Computed values

Nb5Cu4Si4(301) surface (space group #87) by r²SCAN -> work function 4.40 eV
KHgBr2Cl (space group #11) by r2SCAN + spin-orbit coupling -> valence spin splitting 0.00 meV, valence spin splitting coefficient α 0.00 eV Å, conduction spin splitting 0.00 meV, conduction spin splitting coefficient α 0.00 eV Å